When ZrB2 (P6/mmm) is measured, the standard entropy is 35.9 J/(mol K) (298 K). PBE gives AlB2-type ZrB2 an entropy at 298.15 K of 36.42 J/(mol K).

Experimentally, Ru (hcp, P63/mmc) at ambient pressure has a standard entropy of 28.9 J/(mol K) (298 K). PBEsol predicts that hcp Ru (1.5 GPa) has an entropy at 298.15 K of 27.27 J/(mol K).

In the lab, GeO2 (tetragonal, P42/mnm) at ambient pressure shows a standard entropy of 9.5 cal/(mol K) (298 K). PBEsol gives rutile GeO2 (space group P42/mnm) (at 4 GPa) an entropy at 298.15 K of 41.91 J/(mol K).

PBEsol predicts that ordered Sn0.25Si0.75 (space group P3m1) has an entropy at 298.15 K of 25.95 J/(mol K).

PBEsol gives ordered In0.5Al0.5N (space group R3m) an entropy at 298.15 K of 33.06 J/(mol K).

In experiments on SnO2 (tetragonal, P42/mnm) at ambient pressure, the standard entropy is 49.04 J/(mol K) (298 K). PBEsol gives rutile SnO2 (1.5 GPa) an entropy at 298.15 K of 55.80 J/(mol K).

PET-OMAD-S (machine-learned potential) predicts that NbGa3 (space group I4/mmm) has an entropy at 298.15 K of 136.28 J/(mol K).

PBEsol gives ordered Mg0.5Hg0.5Se (space group P3m1) an entropy at 298.15 K of 83.94 J/(mol K).

PBEsol predicts that CaPt5 (space group P6/mmm) has an entropy at 298.15 K of 248.10 J/(mol K).

In experiments on TaN (phase not stated), the standard entropy is 41.8 J/(mol K) (single crystal, 298 K). PET-OMAD-S (machine-learned potential) gives TaN (space group P63/mmc) an entropy at 298.15 K of 38.80 J/(mol K).

Experimentally, V2C (phase not stated) has a standard entropy of 51 J/(mol K) (298 K). PET-OMAD-S (machine-learned potential) gives V2C (space group P-3m1) an entropy at 298.15 K of 47.97 J/(mol K).

PET-OMAD-S (machine-learned potential) predicts that ScAlN2 (space group R-3m) has an entropy at 298.15 K of 54.44 J/(mol K).

PBEsol predicts that Hf2Si (space group I4/mcm) has an entropy at 298.15 K of 95.43 J/(mol K).

PBEsol predicts that θ-CuAl2 (3 GPa) has an entropy at 298.15 K of 81.18 J/(mol K).

As measured, GaF3 (R-3c) has a standard entropy of 96 J/(mol K) (298 K). PBEsol gives GaF3 (space group R-3c) an entropy at 298.15 K of 86.96 J/(mol K).

PBEsol gives YKS2 (space group R-3m) an entropy at 298.15 K of 126.72 J/(mol K).

In experiments on BeO (P63mc) at ambient pressure, the standard entropy is 14 J/(mol K) (298 K). PET-OMAD-S (machine-learned potential) predicts that wurtzite BeO (space group P63mc) (12 GPa) has an entropy at 298.15 K of 13.706 J/(mol K).

PBEsol predicts that IrLi (space group P-6m2) has an entropy at 298.15 K of 54.28 J/(mol K).

PET-OMAD-S (machine-learned potential) predicts that NiIrRu2 (space group P-6m2) has an entropy at 298.15 K of 119.12 J/(mol K).

PBEsol predicts that Sr2NCl (space group R-3m) has an entropy at 298.15 K of 129.92 J/(mol K).

PBEsol gives ordered Cd0.5Mg0.5S (space group P3m1) an entropy at 298.15 K of 62.70 J/(mol K).

PBEsol gives Ga2La (space group P6/mmm) an entropy at 298.15 K of 122.19 J/(mol K).

PET-OMAD-S (machine-learned potential) gives ordered Mg0.5Zn0.5Se (space group P3m1) an entropy at 298.15 K of 71.68 J/(mol K).

PET-OMAD-S (machine-learned potential) gives SnGaCaH (space group P3m1) an entropy at 298.15 K of 123.56 J/(mol K).